First-principles data

TiMo7 (space group Cmmm) by GGA-PBEsol => atomic volume 15.3 Å3/atom
SrCrF$_4$ (strontium chromium fluoride) (space group I4/mcm) by HSE06 hybrid DFT => calculated electronic band gap 4.31 eV
C$_{16}$H$_{12}$CoN$_2$O$_4$ (space group Cc) by r2SCAN+rVV10 => μ_Co 2.42 μB
magnesium metastannate (MgSnO$_3$) (space group I4/mcm), 119Sn Mössbauer resonance by r2SCAN meta-GGA => isomeric shift of Sn referred to CaSnO$_3$ or SnO$_2$ -0.04 mm/s, ΔE$_Q$(Sn) 0.49 mm/s, electric field gradient V$_{zz}$ at Sn -5.97 ×10²¹ V/m², Sn-site field-gradient asymmetry parameter 0.00
intermetallic Ag$_3$CuIn$_2$ (space group Pm), +0.75% shear, axes [001] and [010] by GGA-PBEsol => average DOS within approximately ±0.2 eV of the Fermi level 0.265 states/eV per atom, energy relative to the unstrained structure 0.132 meV/atom, shear component of the stress tensor 0.293 GPa
nickel digermanide (NiGe$_2$) (space group Cmce) by r2SCAN meta-GGA => unscreened intraband plasma energy 5.27 eV, lowest bare plasma energy over all polarisations 3.83 eV, energy of the lowest plasmon mode 18.43 eV, total solar absorptance of an opaque surface 39 %, visible light transmission (VLT) through a 10 nm film 15 %, hyperbolic bandwidth 0.00 eV
LaSeF (10$\bar{1}$2) on Si$_3$Ge (210) [diamond structure (310)] by r2SCAN+rVV10 => work of separation per unit area 1.00 J m-2, shortest interatomic distance across the interface 1.70 Å, interface dipole (ID) -1.53 eV
YAG (YAG) (space group Ia$\bar{3}$d), substitutional Cr impurity at the Al site, at (0, 0, 0), Wyckoff 16a by DD-RSH-CAM => PL FWHM (300 K, electron capture, initial charge +1) 0.77 eV
Fr$_2$AmF$_6$ (francium americium fluoride) (space group P$\bar{3}$m1) by r2SCAN meta-GGA => net spin moment 0.56 μB/atom
intermetallic Ca$_4$Ni$_3$Ga (space group Pmm2) by r2SCAN meta-GGA => calculated electronic band gap 0.00 eV
Cu$_2$CoSe$_4$ (copper cobalt selenide) (space group C2/m) by r2SCAN meta-GGA => unscreened intraband plasma energy 3.61 eV, lowest bare plasma energy over all polarisations 2.94 eV, energy of the lowest plasmon mode 20.59 eV, plasmonic FOM (−Re ε/Im ε) at 633 nm 0.40, total solar absorptance of an opaque surface 37 %, visible light transmission (VLT) through a 10 nm film 25 %
Fe$_3$Co$_4$Ge$_2$ (iron cobalt germanide) (space group P$\bar{3}$m1) by r2SCAN meta-GGA (remark: metallic, and in good metals electrons carry most of the heat) => electronic thermal conductivity at 300 K from the Wiedemann–Franz law (PBEsol) 81 W/m·K, Pugh ratio (K/G) 1.92, P-wave velocity V$_P$ 5.89 km/s, transverse acoustic velocity 3.27 km/s, average speed of sound 3.64 km/s, Debye temperature (Θ$_D$) 479 K, minimum lattice contribution to the thermal conductivity 1.3 W/m·K
CsCdHfF$_7$ (cesium cadmium hafnium fluoride) (space group Cmcm) by r2SCAN meta-GGA => electric field gradient V$_{zz}$ at Hf 5.04 ×10²¹ V/m², Hf-site field-gradient asymmetry parameter 0.38, modulus of the hafnium nuclear quadrupole coupling e²Qq/h 411 MHz, highest Hf NQR frequency 86.7 MHz
LaIn3 (space group Pm-3m) by AM05 => ΔE$_f$ -0.52 eV/atom [lab value: formation enthalpy -49.94 kcal/mol, or -0.5414 eV/atom (AuCu3 type, 298 K, DTA)]
amorphous Co$_{47}$B$_{27}$Fe$_{13}$Hf$_{13}$ by r2SCAN meta-GGA (remark: a learned potential made the glass) => volumetric mass density 9.469 g cm⁻³, energy of formation from the elements -0.142 eV/atom
Si2TeSe3 (space group Cm), holes by r2SCAN + SOC => 300 K Seebeck coefficient when doped to 1e+18 carriers per cubic centimeter 619 μV/K, 300 K Seebeck coefficient when doped to 1e+19 carriers per cubic centimeter 422 μV/K, 300 K Seebeck coefficient when doped to 1e+20 carriers per cubic centimeter 231 μV/K, 300 K Seebeck coefficient when doped to 1e+21 carriers per cubic centimeter 73 μV/K
anti-ThCr2Si2-type BiLa$_2$O$_2$, -0.8% equibiaxial strain in (001) by r2SCAN meta-GGA => average DOS within approximately ±0.2 eV of the Fermi level 0.150 states/eV per atom, energy relative to the unstrained structure 1.297 meV/atom, avg. in-plane stress (+ = tension) -1.137 GPa
F$_2$I$_2$PbRb$_2$ (space group I4/mmm) by r2SCAN+rVV10 shifted to the HSE06 gap => refractive index at 589 nm (E ⊥ c) 1.84, index of refraction along c at a wavelength of 589 nm 2.22
Ba3In2(AsO4)4 (space group P21/c) by r2SCAN + SOC => valence-band spin splitting Δ$_v$ 0.00 meV, linear spin-splitting coefficient for holes 0.00 eV Å, conduction-band spin splitting 0.00 meV, spin-splitting strength α in the conduction band 0.00 eV Å
Fe(SCN)2 (space group C2/m) by HSE06 hybrid DFT => calculated electronic band gap of a single layer 3.02 eV
MoMn2PtN (space group P4/mmm) by r2SCAN meta-GGA => orbital-resolved DOS at E$_F$ for Mo 4d (eV⁻¹ per Mo atom) 1.61, orbital-resolved DOS at E$_F$ for Mn 3d (eV⁻¹ per Mn atom) 0.46, orbital-resolved DOS at E$_F$ for Pt 5d (eV⁻¹ per Pt atom) 0.54, orbital-resolved DOS at E$_F$ for N 2p (eV⁻¹ per N atom) 0.11
intermetallic TiCr$_5$ (space group C2/m), -2.4% equibiaxial strain in (010), other strain components zero by MACE-MPA-0 (machine-learned potential) => energy relative to the unstrained structure 19.53 meV/atom, avg. in-plane stress (+ = tension) -10.94 GPa
Ge3S4Te2 (space group P-3m1) by r2SCAN+rVV10 => ρ$_{calc}$ 5.016 g cm⁻³, average nearest-neighbor distance 2.530 Å, a-axis lattice constant 3.474 Å, c-axis lattice parameter 19.05 Å, Ge-site bond distance averaged over the first neighbor shell 2.418 Å
Bi$_2$O$_{10}$Se$_3$ (space group C2/c), substitutional As impurity at the O site (site 4 of 5), 1 of 20 replaced by r2SCAN meta-GGA => M$_{tot}$ per cell 1 μB
Li4SnSb2 (space group R-3m) by r2SCAN meta-GGA => n(Sn 5s) per atom summed over filled states 1.9, centroid of the occupied Sn 5s PDOS (E$_{VBM}$ = 0) -6.27 eV, n(Sn 5p) per atom summed over filled states 2.4, n(Sb 5s) per atom summed over filled states 1.7, centroid of the occupied Sb 5s PDOS (E$_{VBM}$ = 0) -8.89 eV, n(Sb 5p) per atom summed over filled states 4.3
TaSi (tantalum silicide) (space group Immm) by r2SCAN meta-GGA => atomic volume 16.4 Å3/atom
As$_4$CdGa$_4$S (space group R3m) by GGA-PBEsol => lowest zone-centre optic mode frequency (negative when imaginary) 37.07 1/cm, average κ$_L$ at 300 K 14.81 W/m·K, lattice thermal conductivity perpendicular to the c axis at 300 K 17.53 W/m·K, direction-averaged lattice contribution to the thermal conductivity at 300 K with every element isotopically pure 15.12 W/m·K
Ag2TiTeO6 (space group R3) by r2SCAN meta-GGA => atomic volume 13.2 Å3/atom
CuPd (110) deposited on Sr-terminated SrHfO$_3$ (101) by r2SCAN+rVV10 with HSE06 band edges => Φ$_{Bn}$ 3.22 eV
La$_6$NOSn$_2$ (space group Fm$\bar{3}$m) by r2SCAN+rVV10 => optical absorption per unit volume of a small spherical particle in water between 400 and 700 nm 19 μm²/μm³, optical absorption per unit volume of a small spherical particle in water between 700 and 1350 nm 9.0 μm²/μm³
Y2MnS4 (space group Fd-3m), at 300 K by r2SCAN meta-GGA => third-order anharmonic force in classically sampled thermal configurations as a percent of the harmonic force 19, four-phonon percentage of the total scattering rate of heat-carrying phonons 8, tunnelling contribution as a percentage of thermal conductivity 3
Pb2O3 (space group P21/c) by r2SCAN meta-GGA => m* of holes at 27° from the normal to (001) 1.5 mₑ, valence-band hole effective mass at an angle of 27° to a 2.8 mₑ, effective hole mass parallel to b 2.9 mₑ